Within G₀W₀@r²SCAN, L12 ScGa$_3$ is found to have a hot-electron lifetime at 2 eV (G0W0) of 11.9 fs, an electron λ$_{inel}$ (2 eV, G₀W₀) of 6.5 nm, an electron λ$_{inel}$ (5 eV, G₀W₀) of 1.3 nm, an inelastic lifetime τ of 2 eV holes in the G0W0 approximation of 10.5 fs and a G0W0 hole inelastic mean free path at 2 eV of 9.5 nm.

Al$_5$P$_2$AsSb$_2$ [No. 119] was studied in mBEEF, where its cell volume per atom equals 24 Å^3/atom.

MoMn$_2$P$_{12}$ [No. 15] was studied in r²SCAN, where its shear modulus equals 131 GPa, its E equals 305 GPa, its Poisson coefficient equals 0.16, its density equals 4.42 g/cm^3, its bulk modulus −V(∂P/∂V) equals 149 GPa and its A^U equals 0.13.

Within r²SCAN+rVV10, Pd$_3$P$_2$Se$_6$S$_2$ [No. 164] is found to have a one-dimensional rms displacement of Pd atoms at 298 K of 0.121 angstrom, a one-dimensional rms displacement of P atoms at 298 K of 0.124 angstrom, a one-dimensional rms displacement of Se atoms at 298 K of 0.128 angstrom and a one-dimensional rms displacement of S atoms at 298 K of 0.170 angstrom.

Within PBEsol, LiInS$_2$ [No. 115] is found to have a static relative permittivity of 8.

Within r²SCAN+U+rVV10 shifted to the HSE06 gap, RbCu$_2$MnCl$_8$ [No. 2] is found to have a computed optical absorption onset relative to E$_g$ of 0.11 eV, an optical absorption edge at 10 μm⁻¹ (direct transitions only) of 2.47 eV, an α$_{dir}$(589 nm) of 2.2 per μm and a η$_{max}$ of an ideal 0.5 μm thick solar cell (direct transitions only) of 25.2 %.

Within r²SCAN, Mn$_2$As$_3$ [No. 12] is found to have an enthalpy of formation of -0.3 eV atom⁻¹.

Sr2Ir4InGa3 [P-4m2] was studied in r²SCAN, where its cell volume per atom equals 20 Å^3/atom.

Within r²SCAN with HSE06 band edges, the $\mathrm{Ba_{K}}$ defect in K$_2$ZrSi$_3$O$_9$ [No. 176] (remark: further charges may be stable) is found to have a zero-phonon energy for hole capture at a centre of charge 0 of 5.36 eV, a d$_{FC}$ (hole capture, initial charge state 0) of 1.25 eV, an average phonon energy ⟨ħω⟩ for hole trapping at a defect of charge 0 of 84 meV, a lower limit of the Huang-Rhys parameter for hole capture at q = 0 of 14.8, a classical barrier height E$_b$ for nonradiative h⁺ capture at q = 0 of 3.38 eV and a luminescence peak if a centre of charge 0 captures a hole radiatively of 4.11 eV.

Within r²SCAN, ScSbTe [No. 129] is found to have a cell volume per atom of 28 Å^3/atom.

Within r²SCAN+U, Na$_2$NiSi$_4$O$_{10}$ [No. 2] is found to have a Bader partial charge averaged over Na sites of 0.90 e, a Bader partial charge averaged over Ni sites of 1.38 e, a Bader partial charge averaged over Si sites of 3.33 e and a Bader partial charge averaged over O sites of -1.65 e.

Within r²SCAN with HSE06 band edges, the $\mathrm{Mg_{Ga}}$ defect in Ca$_5$Ga$_6$O$_{14}$ [No. 36] (8b position, fractional coordinates 0.24, 0.1, 0.27, optimal growth conditions for forming the defect) is found to have a ΔE$_f$(q = +2) with the Fermi energy at the VBM of 1.69 eV, a ΔE$_f$(q = 0) with the Fermi energy at the VBM of 1.72 eV and a ΔE$_f$(q = -1) with the Fermi energy at the VBM of 3.23 eV.